1. Au2 Cu1 La2 [C2/m, monoclinic]: DFT-r2SCAN reflectivity at 450 nm 41 %, reflectivity at 550 nm 56 %, reflectivity at 633 nm 64 %, reflectivity at 650 nm 64 %
2. Rh4 Ru5 [I4/mmm, tetragonal]: DFT-r2SCAN reflectivity at 450 nm 77 %, reflectivity at 550 nm 79 %, reflectivity at 633 nm 79 %, reflectivity at 650 nm 79 %
3. Ag6ZnGa2 [C2/m]: DFT-r2SCAN reflectivity at 450 nm 68 %, reflectivity at 550 nm 74 %, reflectivity at 633 nm 79 %, reflectivity at 650 nm 79 %
4. Cu4 K1 Se3 [P4/mmm, tetragonal]: DFT-r2SCAN reflectivity at 450 nm 22 %, reflectivity at 550 nm 22 %, reflectivity at 633 nm 18 %, reflectivity at 650 nm 19 %
5. Au2 Bi1 Mg1 [P4/mmm, tetragonal]: DFT-r2SCAN reflectivity at 450 nm 65 %, reflectivity at 550 nm 65 %, reflectivity at 633 nm 69 %, reflectivity at 650 nm 69 %
6. Ca1 Ge2 La1 Pt5 [P4/mmm, tetragonal]: DFT-r2SCAN reflectivity at 450 nm 55 %, reflectivity at 550 nm 62 %, reflectivity at 633 nm 64 %, reflectivity at 650 nm 64 %
7. In5 Ir1 La1 Pt1 [Imm2, orthorhombic]: DFT-r2SCAN reflectivity at 450 nm 53 %, reflectivity at 550 nm 55 %, reflectivity at 633 nm 57 %, reflectivity at 650 nm 57 %
8. Sr2Pt6GaB [R-3m]: DFT-r2SCAN reflectivity at 450 nm 54 %, reflectivity at 550 nm 57 %, reflectivity at 633 nm 59 %, reflectivity at 650 nm 60 %